[r2SCAN+U] delafossite CuCoO2 (R-3m): Fröhlich polaron constant α of conduction electrons = 0.197, electron-polaron binding energy Eb = 15 meV, polaron mass for electrons = 0.87 m0, mean polar LO phonon energy = 78 meV